| Compound | Space group | Method | Mean V–neighbor distance (6 nearest neighbors) [Å] |
|---|---|---|---|
| Nb3VO10 | P1 | DFT-r2SCAN | 1.918 |